{"compound": "KAgTe", "space_group": "P4/nmm, No. 129", "system": "temperature: 300, doping: 20", "method": "r²SCAN with spin-orbit coupling", "transport effective mass of electrons for n = 10²⁰ cm⁻³ at 300 K [m_e]": 0.27, "n-type PF_max (300 K, τ = 10 fs) [μW/(cm K²)]": 1.6, "peak thermoelectric power factor (PF) for electrons along the most favorable axis at 300 K with a constant relaxation time of 10 fs [μW/(cm K²)]": 1.7, "hole m*_cond at p = 10²⁰ cm⁻³ and 300 K [m_e]": 0.69, "maximum p-type power factor at 300 K (τ = 10 fs) [μW/(cm K²)]": 5.7, "p-type PF_max (best axis, 300 K, τ = 10 fs) [μW/(cm K²)]": 8.5}